Computed values

crystal  space group  functional  mean Bader basin volume (K) [Å³]  mean Bader basin volume (Pa) [Å³]  mean Bader basin volume (F) [Å³]
F6K2Pa  P-62m, #189  r2SCAN meta-GGA  18.3  16.0  14.5